{"formula": "WYBa2O6", "sg": "C2/m", "xc": "r2SCAN+U", "electric field gradient (EFG) Vzz at barium nuclei [×10²¹ V/m²]": 2.59, "quadrupole asymmetry parameter for barium": 0.80, "absolute value of the nuclear quadrupole coupling constant of barium [MHz]": 14.8, "max. NQR freq. (Ba) [MHz]": 8.13, "electric field gradient (EFG) Vzz at yttrium nuclei [×10²¹ V/m²]": 2.84, "quadrupole asymmetry parameter for yttrium": 0.05}
{"formula": "Sr4Ir0.75Rh0.25O6", "sg": "R-3c", "case": "chemically disordered alloy", "xc": "DFT-r2SCAN", "enthalpy of mixing [meV per atom]": -4.6, "regular solution parameter Ω [eV per shared site]": -0.273, "net spin moment ms [μB/atom]": 0.09, "theoretical density [g cm⁻³]": 6.29, "volume in excess of the Vegard's law prediction [%]": 0.0}
{"formula": "layered hexagonal MoMgN2", "xc": "HSEsol", "computed bandgap energy [eV]": 1.24}
{"formula": "ordered Sc0.25Ga0.75N", "sg": "Cm", "case": "(010) face", "xc": "DFT-r2SCAN", "surface energy [J m⁻²]": 1.60}
{"formula": "Sr3Pd6Bi2Sb", "sg": "P-3m1", "xc": "DFT-r2SCAN", "elastic constant C11 [GPa]": 86.1, "elastic constant C12 [GPa]": 46.7, "elastic constant C13 [GPa]": 41.1, "elastic constant C33 [GPa]": 43.2, "elastic constant C44 [GPa]": 26.6, "elastic constant C14 [GPa]": -1.0}
{"formula": "PtNi", "sg": "C2/m", "xc": "DFT-HSE06", "V/N [Å^3/atom]": 13.6}
{"formula": "Al3GaN3P", "sg": "Amm2", "xc": "DFT-HSE06", "V/N [Å^3/atom]": 12.7}
{"formula": "ordered Mg0.125Zn0.875O", "sg": "Cm", "case": "absolute temperature 600 K", "xc": "DFT-r2SCAN", "phonon thermal conductivity along the a axis [W/(m·K)]": 12, "b-axis lattice thermal conductivity [W/(m·K)]": 11, "κL along c [W/(m·K)]": 12}
{"formula": "Mg2Pd5Au", "sg": "I4/mmm", "xc": "DFT-r2SCAN", "ρ × λ (worst axis) [×10⁻¹⁶ Ω m²]": 9.89}
{"formula": "Cs3InGa8", "sg": "I-4m2", "xc": "DFT-r2SCAN", "me* in the ab plane [mₑ]": 0.22, "c-axis electron effective mass [mₑ]": 0.56}
{"formula": "SrBaNH", "sg": "P63mc", "xc": "DD-r2SCANH", "computed bandgap energy [eV]": 2.71}
{"formula": "CaB2", "sg": "P6/mmm", "xc": "PBEsol with the coupling to phonons", "γ [mJ/(mol K²)]": 4.07}
{"formula": "MoO3 (molybdic anhydride)", "sg": "Pna21", "case": "(100) face, outermost layer O, subsurface a half layer of O and Mo, from the bulk band edges", "xc": "DFT-HSE06", "CBM depth below vacuum [eV]": 6.23, "experiment": "MoO3 (Pnma): surface electron affinity 6.4 eV"}
{"formula": "InAlN2", "sg": "Pmc21", "case": "N vacancy, site 2a at 0 0.19 0.59, in equilibrium with the phases into which the crystal would decompose", "xc": "r2SCAN with HSE06 band edges", "remark": "further charges may be stable", "formation energy at the VBM for charge state +3 [eV]": -0.17, "formation energy at the VBM for charge state +2 [eV]": 0.18, "formation energy at the VBM for charge state +1 [eV]": 0.55, "formation energy at the VBM for charge state 0 [eV]": 3.03}
{"formula": "AuV2Ti", "sg": "P42/mmc", "xc": "DFT-r2SCAN", "ε2^inter(0.5 eV)": 90, "ε2^inter(0.75 eV)": 64, "ε2^inter(1 eV)": 48, "ε2^inter(1.25 eV)": 40, "ε2^inter(1.5 eV)": 33, "ε2^inter(2 eV)": 27}
{"formula": "RbZnBe3F9", "sg": "P-6c2", "xc": "DFT-r2SCAN", "remark": "signs depend on the cell's orientation", "second-order non-linear optical coefficient d22 [pm/V]": 0.07}